Simulation summary

Formula & Space group & Theory & Result \\
\hline
Ru2InSn & P4/mmm & DFT (r2SCAN) & conventional cell volume 65.36 Å³; number of formula units Z 1 \\
RuIr$_{3}$ & Pm$\bar{3}$m & DFT (r2SCAN) & conventional cell volume 56.06 Å³; number of atoms in the cell 4 \\
orthorhombic IrSi & - & DFT (r2SCAN) & conventional cell volume 113.1 Å³; number of atoms in the cell 8; volume per atom 14.14 Å³ \\
InCuSi & I4mm & rev-vdW-DF2 & conventional cell volume 104.3 Å³; number of formula units Z 2 \\